Calculated properties

[r²SCAN] (001) Cu5Ba10O17 surface (space group P-1), top layer O, then Ba (out of BaO) and Cu and, on the other side, top layer BaO, then O (out of BaO) and Cu: surface energy averaged over both terminations = 0.79 J/m^2, mean direction-averaged surface stress (tensile positive) = 0.4 N/m